{"compound": "tetragonal YbGa6", "space_group": "P4/nbm", "method": "DFT-r2SCAN", "worst-axis ρ0λ [×10⁻¹⁶ Ω m²]": 35.9}
{"compound": "rhombohedral Ir2CuSn4", "space_group": "R-3m", "method": "DFT-r2SCAN", "worst-axis ρ0λ [×10⁻¹⁶ Ω m²]": 28.4}
{"compound": "Ti3PdIn2", "space_group": "P4/mmm", "method": "DFT-r2SCAN", "worst-axis ρ0λ [×10⁻¹⁶ Ω m²]": 75.8}
{"compound": "tetragonal Ca2Pd3PtSn4", "space_group": "P-4m2", "method": "DFT-r2SCAN", "worst-axis ρ0λ [×10⁻¹⁶ Ω m²]": 37.5}